1. NbSTe [P63mc]: optB88-vdW volume of the conventional unit cell 145.7 Å³, number of atoms in the cell 6
2. sodium carbide (NaC) [I4_1/acd]: MACE-MPA-0 (machine-learned potential) volume of the conventional unit cell (Z = 16) 575.8 Å³
3. Al1 As3 Ga2 [C222]: GFN1-xTB (tight binding) volume of the conventional unit cell 556.8 Å³, number of formula units Z 4, volume per atom 23.20 Å³
4. Ba1 O6 Ti1 W1 [P312]: HSE volume of the conventional unit cell 133.2 Å³, number of formula units Z 1